Crystal & Space group & Functional & Resistivity times mean free path along worst axis [×10⁻¹⁶ Ω m²] \\
\hline
Mg4Ni & I4/m, #87 & r²SCAN & 15.4 \\